First-principles data

V2MnBaK2O8 [P-3m1, #164], O 1s core level; HSE; core-level binding energy referenced to the VBM: 527.49 eV
CrAgTe2 [R3m, #160]; r2SCAN+rVV10 shifted to the HSE06 gap; calculated absorption onset energy minus bandgap: 0.69 eV; absorption threshold for vertical transitions at α = 10 μm⁻¹: 1.34 eV; absorption coefficient at 589 nm from direct transitions: 34 per μm; photovoltaic efficiency limit of a 0.5 μm film from direct optical transitions: 7.9 %
HgAg2SiTeS3 [Cm, #8]; r2SCAN and r2SCAN+rVV10 (remark: signs depend on the cell's orientation); r42: 8.80 pm/V; r11: -7.03 pm/V; r13: -5.82 pm/V; r51: -5.13 pm/V; r53: -3.29 pm/V; r23: 3.14 pm/V
FeAs2(101) covered by CuAl(001); r2SCAN+rVV10; shortest nearest-neighbor distance across the interface: 2.32 Å; interfacial dipole shift: -0.45 eV